DFT results

LiAgTa₂O₆ (R32) was studied in GGA-PBE, where its unit-cell volume (hexagonal axes) equals 354.2 Å³ and its number of atoms in the cell equals 30.
auricupride (AuCu₃) was studied in WC, where its unit-cell volume (Z = 1) equals 51.57 Å³.
Within r²SCAN, Hf₂PdPt₉ (P4/mmm) is found to have a unit-cell volume (Z = 1) of 189.6 Å³ and a volume per atom of 15.80 Å³.
K2Na2Ag2SbBi (Pm) was studied in LDA, where its unit-cell volume equals 225.5 Å³ and its number of formula units Z equals 1.
KLuTe₂ (R-3m) was studied in r2SCAN+rVV10, where its unit-cell volume (hexagonal axes) equals 404.4 Å³, its number of formula units Z equals 3 and its volume per atom equals 33.70 Å³.
Within LDA, CdSnSe₂ (P4/mmm) is found to have a unit-cell volume (Z = 1) of 93.42 Å³.
Al₂Te₅ (Cmc2₁) was studied in rev-vdW-DF2, where its unit-cell volume equals 908.1 Å³ and its number of formula units Z equals 4.
ordered Mg₀.₂₅Hg₀.₅Zn₀.₂₅Se (Ama2) was studied in GGA-PBEsol, where its unit-cell volume (32 atoms) equals 848.0 Å³ and its volume per atom equals 26.50 Å³.